Computed values

Calculations on FeMnSi [Pnma] with DFT (r2SCAN) yield a cell volume of 146.9 Å³ and a number of atoms in the cell of 12.

With DFT (r2SCAN), we obtain for Ho2PtRu [P4/mmm] a conventional cell volume of 158.1 Å³, a number of formula units Z of 2 and a volume per atom of 19.76 Å³.

Calculations on CsK2CdF5 [Immm] with DFT (PBEsol) yield a unit cell volume (18 atoms) of 348.6 Å³ and a volume per atom of 19.36 Å³.

With DFT (r2SCAN), we obtain for CaH5NiY [I4mm] a volume of the conventional unit cell (16 atoms) of 158.2 Å³.

With DFT (r2SCAN), we obtain for CuMoZr2 [P4/mmm] a cell volume (4 atoms) of 71.96 Å³.

With DFT (r2SCAN), we obtain for Cu3IrY3 [C2/m] a cell volume V (Z = 4) of 568.7 Å³.

With DFT (PBEsol), we obtain for In2CH2 [I-4m2] a conventional cell volume (Z = 2) of 182.0 Å³.

With MACE-MPA-0 (machine-learned potential), we obtain for AsFeSi [F-43m] a unit cell volume (Z = 4) of 168.2 Å³ and a volume per atom of 14.02 Å³.

With DFT (PBEsol), we obtain for O9Sc2Sr3Zr [P-3m1] a conventional cell volume of 206.6 Å³ and a number of formula units Z of 1.

With MACE-MPA-0 (machine-learned potential), we obtain for C4MoSiTi2 [P3m1] a cell volume V of 198.6 Å³, a number of formula units Z of 2 and a volume per atom of 12.41 Å³.

With r2SCAN+rVV10, we obtain for WNi3P5 [Pmn21] a unit cell volume of 488.2 Å³, a number of atoms in the cell of 36 and a volume per atom of 13.56 Å³.

Calculations on RuSi [F-43m] with PET-OMAD-S (machine-learned potential) yield a unit cell volume of 145.1 Å³, a number of atoms in the cell of 8 and a volume per atom of 18.13 Å³.

With DFT (PBE), we obtain for Cs3MoF6 [P-31c] a conventional cell volume of 528.2 Å³ and a number of atoms in the cell of 20.

With r2SCAN+SOC, we obtain for Mg2S5SeZn4 [Pmm2] a unit cell volume (12 atoms) of 205.8 Å³.

With r2SCAN+rVV10, we obtain for LaTh3Te4 [P4/mmm] a volume of the unit cell (8 atoms) of 230.3 Å³.

Calculations on La4OSc2 [I4/mmm] with mBEEF yield a unit-cell volume (14 atoms) of 429.7 Å³ and a volume per atom of 30.69 Å³.

Calculations on AgAuCl6CsRb [F-43m] with DFT (PBEsol) yield a unit cell volume of 1036 Å³ and a number of atoms in the cell of 40.

Calculations on LaLuO2 [R-3m] with SevenNet-l3i5 (machine-learned potential) yield a unit cell volume (hexagonal axes) of 183.8 Å³ and a number of atoms in the cell of 12.

With PET-MAD-S 1.6 (machine-learned potential), we obtain for AgRb2S4Ta [Fddd] a unit cell volume (64 atoms) of 1926 Å³.

Calculations on CClTa [Pmmn] with r2SCAN+rVV10 yield a conventional cell volume of 109.6 Å³, a number of atoms in the cell of 6 and a volume per atom of 18.26 Å³.

With DFT (r2SCAN), we obtain for Ba3Fe2O9Sr [P-3m1] a unit cell volume (15 atoms) of 207.9 Å³.

With MACE-MPA-0 (machine-learned potential), we obtain for Cr5Mo3 [P4/mmm] a unit cell volume (8 atoms) of 106.9 Å³.

With DFT (PBE), we obtain for GeMgN4SnZn [P1] a unit cell volume of 208.0 Å³ and a number of formula units Z of 2.

With DFT (PBEsol), we obtain for Cd2MgSTe2 [C2] a conventional cell volume (Z = 2) of 324.1 Å³.